Calculated properties

r2SCAN run on Pd₂As (space group Amm2) finished: states at the Fermi level = 0.50 per eV per atom
r2SCAN run on BiZrGe2O8 (space group I-4m2) finished: states at the Fermi level = 0.19 per eV per atom